First-principles data

Within GGA-PBE, tetragonal Ni2B (dinickel boride) (I4/mcm, tetragonal) is found to have a density of 8.07 g/cm³, an energy above competing phases of -11 meV/atom, a cohesive energy of 5.55 eV/atom and a states at Fermi level of 0.63 per eV per atom. In the lab, it shows a density of 7.9 g/cm³ (298 K).